tetragonal AgCd2AlS4 (I-42m, No. 121) by hybrid DFT (HSE06) -> cell volume 374.6 Å³, number of formula units Z 2, volume per atom 23.41 Å³
tetragonal Li4NI (P4/nmm, No. 129) by HSE06+D3(BJ) -> cell volume 220.2 Å³, number of atoms in the cell 12
monoclinic MnPd5Cd4 (P2/m, No. 10) by DFT (r2SCAN) -> cell volume (Z = 1) 165.4 Å³
monoclinic Pb3SnTeSSe2 (C2/m, No. 12) by SevenNet-0 (machine-learned potential) -> cell volume 960.8 Å³, number of formula units Z 4